{"compound": "RhCo", "space_group": "R-3m", "method": "MACE-MPA-0 (machine-learned potential)", "unit cell volume (hexagonal axes, 6 atoms) [Å³]": 77.76, "volume per atom [Å³]": 12.96}
{"compound": "WMoN2", "space_group": "P-3m1", "method": "DFT (PBE)", "unit cell volume (4 atoms) [Å³]": 40.54, "volume per atom [Å³]": 10.14}
{"compound": "MgTaIr2", "space_group": "P4/mmm", "method": "TPSS", "volume of the unit cell (Z = 1) [Å³]": 62.77}
{"compound": "K2Ti12O25", "space_group": "P1", "method": "hybrid DFT (HSE06)", "volume of the conventional unit cell (Z = 2) [Å³]": 984.4, "volume per atom [Å³]": 12.62}
{"compound": "KCrBrCl2", "space_group": "P4/mmm", "method": "r2SCAN+U+rVV10", "volume of the conventional unit cell [Å³]": 126.7, "number of formula units Z": 1}
{"compound": "NaYRuH6", "space_group": "F-43m", "method": "vdW-DF3-opt2", "conventional cell volume (Z = 4) [Å³]": 337.5}
{"compound": "Ni8AgAu", "space_group": "P2/m", "method": "SevenNet-0 (machine-learned potential)", "unit cell volume [Å³]": 124.0, "number of atoms in the cell": 10, "volume per atom [Å³]": 12.40}
{"compound": "C15 HfV2", "space_group": "Fd-3m", "method": "r2SCAN+D3", "conventional cell volume (Z = 8) [Å³]": 391.4}
{"compound": "Bi4Sb3Se", "space_group": "Pm", "method": "hybrid DFT (HSE06)", "remark": "doubtful: it relaxed to a cell whose proportions differ from the given one's by over 8%", "cell volume (Z = 1) [Å³]": 255.2, "volume per atom [Å³]": 31.90}
{"compound": "bismuth monotelluride", "space_group": "Fm-3m", "method": "DFT (PBE)", "unit cell volume [Å³]": 275.3, "number of atoms in the cell": 8, "volume per atom [Å³]": 34.41}
{"compound": "BeGa2As2I2", "space_group": "P-42_1m", "method": "r2SCAN+rVV10", "cell volume (Z = 2) [Å³]": 368.8}
{"compound": "AgBS2", "space_group": "I-42d", "method": "DFT (LDA)", "cell volume V (16 atoms) [Å³]": 244.4}
{"compound": "Fe3TaSe5", "space_group": "P-1", "method": "r2SCAN+rVV10", "unit cell volume (72 atoms) [Å³]": 1544}
{"compound": "La3Y2LuSb3Bi3", "space_group": "Cm", "method": "hybrid DFT (HSE06)", "cell volume V [Å³]": 786.6, "number of atoms in the cell": 24}
{"compound": "Cu3Ag3Al2", "space_group": "P-62m", "method": "EAM (force field)", "cell volume V [Å³]": 124.8, "number of atoms in the cell": 8}
{"compound": "NaRh2NbO6", "space_group": "Pnma", "method": "DFT (r2SCAN)", "cell volume (Z = 8) [Å³]": 908.8}
{"compound": "Li3Au", "space_group": "Fm-3m", "method": "revPBE", "unit cell volume [Å³]": 253.3, "number of formula units Z": 4}
{"compound": "Pb2CdWO6", "space_group": "C2", "method": "DFT (r2SCAN)", "conventional cell volume (Z = 2) [Å³]": 282.2}
{"compound": "Zn4Bi2O", "space_group": "I4/mmm", "method": "DFT (r2SCAN)", "volume of the conventional unit cell [Å³]": 276.1, "number of atoms in the cell": 14, "volume per atom [Å³]": 19.72}
{"compound": "Nb4Ru2C", "space_group": "P4/mmm", "method": "r2SCAN+rVV10", "volume of the unit cell [Å³]": 105.0, "number of atoms in the cell": 7}
{"compound": "BaSrZn2SiSn", "space_group": "P3m1", "method": "DFT (PBEsol)", "unit cell volume [Å³]": 160.1, "number of formula units Z": 1}
{"compound": "LuNbC2", "space_group": "R-3m", "method": "MACE-MPA-0 (machine-learned potential)", "volume of the conventional unit cell (hexagonal axes, 12 atoms) [Å³]": 153.6, "volume per atom [Å³]": 12.80}
{"compound": "Co3O4", "space_group": "Fd-3m", "method": "r2SCAN+D3", "remark": "D3 may have made this false", "volume of the unit cell (Z = 8) [Å³]": 516.9}
{"compound": "Cr3RhIr2", "space_group": "Imma", "method": "DFT (r2SCAN)", "unit cell volume [Å³]": 326.9, "number of atoms in the cell": 24}
{"compound": "Fe6GaAl", "space_group": "P4/mmm", "method": "DFT (r2SCAN)", "unit cell volume [Å³]": 96.56, "number of formula units Z": 1}
{"compound": "WC-type niobium mononitride", "space_group": "P-6m2", "method": "SOGGA", "unit cell volume [Å³]": 21.12, "number of atoms in the cell": 2}
{"compound": "YTaMo3W", "space_group": "R3m", "method": "DFT (PBEsol)", "unit cell volume (hexagonal axes) [Å³]": 322.5, "number of formula units Z": 3, "volume per atom [Å³]": 17.91}
{"compound": "LaGa", "space_group": "P21/m", "method": "DFT (LDA)", "unit-cell volume (4 atoms) [Å³]": 103.9, "volume per atom [Å³]": 25.97}
{"compound": "Mg2HgS2Te", "space_group": "Cm", "method": "PET-MAD-S 1.6 (machine-learned potential)", "volume of the conventional unit cell [Å³]": 323.2, "number of atoms in the cell": 12}
{"compound": "Ba2HfTiO6", "space_group": "Fm-3m", "method": "DFT (r2SCAN)", "unit cell volume [Å³]": 544.0, "number of formula units Z": 4, "volume per atom [Å³]": 13.60}
{"compound": "Al2PAs", "space_group": "P-4m2", "method": "DFT (PBEsol)", "cell volume V (4 atoms) [Å³]": 86.81}
{"compound": "ilmenite-type zinc metatitanate", "method": "LDA+U", "unit cell volume (hexagonal axes, 30 atoms) [Å³]": 302.0}